First-principles data

## NpO(PO<sub>4</sub>) (Pnma)
r²SCAN+U results
unsigned on-site spin magnetic moment (Np, w/ SOC): 1.68 μ_B

## CrSnO<sub>4</sub> (C2/m)
r²SCAN+U results
unsigned on-site spin magnetic moment (Cr, w/ SOC): 1.81 μ_B
total spin moment (SOC included): 2.00 μB per formula unit

## CsFeSbF<sub>6</sub> (P1)
r²SCAN+U results
unsigned on-site spin magnetic moment (Fe, w/ SOC): 3.36 μ_B
total spin moment (SOC included): 4.00 μB per formula unit

## K<sub>2</sub>PuO<sub>3</sub> (C2/m)
DFT (r2SCAN) results
unsigned on-site spin magnetic moment (Pu, w/ SOC): 3.45 μ_B
total spin moment (SOC included): 3.86 μB per formula unit

## K<sub>2</sub>PuCl<sub>6</sub> (C2/m)
r²SCAN+U results
unsigned on-site spin magnetic moment (Pu, w/ SOC): 3.68 μ_B
total spin moment (SOC included): 3.86 μB per formula unit

## ZrTaV<sub>2</sub>Ge<sub>2</sub> (P4mm)
DFT (r2SCAN) results
unsigned on-site spin magnetic moment (V, w/ SOC): 0.69 μ_B

## URhSn (P-62m)
DFT (r2SCAN) results
unsigned on-site spin magnetic moment (U, w/ SOC): 2.10 μ_B

## ThPu<sub>4</sub>H<sub>10</sub> (I4/mmm)
DFT (r2SCAN) results
unsigned on-site spin magnetic moment (Pu, w/ SOC): 4.21 μ_B